Simulation summary

With r2SCAN, we obtain for Ti2VN3 [I4/mmm] a magnetic moment of 0.00 μB per formula unit. With r2SCAN, we obtain for NdNiAl [P6̄2m, no. 189] (remark: 4f moments left out) a total magnetic moment of 0.00 μB/formula unit. Calculations on BiSb₃Te₆ [R3m, no. 160] with HSE06+D3 yield a net magnetic moment per formula unit of 0.00 μB. With PBEsol+SOC, we obtain for NaRuO₃ [P2₁/m, no. 11] (remark: another spin order may be lower) a total magnetic moment of 0.98 μB per formula unit. Calculations on Ru4SbTe7 [Pm] with vdW-DF-cx yield a total magnetic moment of 0.00 μB per formula unit. With r2SCAN, we obtain for Rh₆PdPt₅ [Immm, no. 71] a total spin moment of 2.06 μB/formula unit. Calculations on Ba₃Ta₂CrO₉ [P3̄m1, no. 164] with r²SCAN+rVV10 (remark: another spin order may be lower) yield a magnetic moment per formula unit of 2.00 μB. Calculations on ErMo₂Al₄ [I4/mmm, no. 139] with r2SCAN (remark: 4f moments left out) yield a total magnetic moment per formula unit of 0.00 μB. With HSEsol, we obtain for LiBaP [P63/mmc] a total spin moment per formula unit of 0.00 μB. Calculations on Co₃Rh [Pm3̄m, no. 221] with HSE06 yield a total spin moment of 7.10 μB/formula unit. Calculations on PrPdSb₂ [P4/nmm, no. 129] with r²SCAN+rVV10 (remark: 4f moments left out) yield a total spin moment of 0.00 μB/formula unit. Calculations on Ca₄NdO(BO₃)₃ [Cm, no. 8] with r²SCAN+rVV10 (remark: 4f moments left out) yield a net moment of 0.00 μB per formula unit.